Computed values

r2SCAN+U gives Co3CrO8 (Cc) a n(Co 3d) per atom summed over filled states of 6.9, a normalized first moment of the occupied Co 3d projected density of states about the VBM of -3.70 eV, a n(Cr 3d) per atom summed over filled states of 3.9, a normalized first moment of the occupied Cr 3d projected density of states about the VBM of -3.09 eV, a n(O 2p) per atom summed over filled states of 4.8 and a normalized first moment of the occupied O 2p projected density of states about the VBM of -3.40 eV. r2SCAN predicts that a neutral Ge vacancy defect (site 2 of 5) in Ge5Si5C2 (P1) (48-atom supercell) has an electronic density of states near the Fermi level (within about 0.4 eV) of 0.147 states/eV per atom. r2SCAN+rVV10 gives YOI on Bi2Te2S an interlayer binding energy of 11.7 meV Å⁻², an interlayer distance of 3.82 Å and an interlayer dipole step of -0.0934 eV. r2SCAN+rVV10 gives chalcopyrite MgSnSb2 a density of states effective mass for electrons of 0.097 mₑ, a N_c at room temperature of 7.6e+17 cm^-3, a spacing of the two lowest CBs of 0.55 eV, a m_h* of 0.39 mₑ, a valence-band density-of-states effective mass of 0.51 mₑ and an effective density of states in the valence band at room temperature of 9e+18 cm^-3. dielectric-dependent PBE0 gives amorphous Lu0.9Si0.1O1.55 on GaN (remark: a learned potential made the glass) a calculated energy gap of the insulator of 5.878 eV. r2SCAN+rVV10 gives PaHCl6 (P-1) a n(Pa 6d) per atom summed over filled states of 2.5, a n(Pa 5f) per atom summed over filled states of 1.6, a normalized first moment of the occupied Pa 5f projected density of states about the VBM of -0.98 eV, a n(H 1s) per atom summed over filled states of 0.5, a normalized first moment of the occupied H 1s projected density of states about the VBM of -5.41 eV and a n(Cl 3p) per atom summed over filled states of 5.2. HSE06 + SOC gives the Ga0.5Al0.5N–aluminum nitride heterointerface, (10−10) orientation, at the in-plane lattice constant of AlN (remark: this method failed a lab check: barrier for holes) a valence-band offset (Ga0.5Al0.5N minus AlN) of 0.456 eV. SCAN+rVV10 predicts that NbNi6Al (P-6m2) has an electronic density of states near the Fermi level (within about 0.2 eV) of 0.426 states/eV per atom. r2SCAN+rVV10 gives C14H10N4S2 (P21/c) a n(C 2p) per atom summed over filled states of 2.7, a normalized first moment of the occupied C 2p projected density of states about the VBM of -5.55 eV, a n(H 1s) per atom summed over filled states of 0.7, a normalized first moment of the occupied H 1s projected density of states about the VBM of -7.22 eV, a n(N 2p) per atom summed over filled states of 3.2 and a normalized first moment of the occupied N 2p projected density of states about the VBM of -5.16 eV. r2SCAN gives Cu2MgMnS4 (I-42m) (absolute temperature 300 K) an upper cut-off frequency enclosing 50% of the integrated spectral thermal conductivity κ(ω) for 100 nm grains of 54 cm-1 and an upper cut-off frequency enclosing 90% of the integrated spectral thermal conductivity κ(ω) for 100 nm grains of 116 cm-1. r2SCAN gives Ti2IrPd (P4/mmm) a B_0 of 197 GPa. HSE06 predicts that a random substitutional alloy of In5.333Sc0.667WO12 (R-3) has a calculated band gap in the presence of spin-orbit coupling of 3.93 eV, a calculated E_g bowing factor of -0.83 eV and a bowing parameter with spin-orbit coupling of -1.00 eV.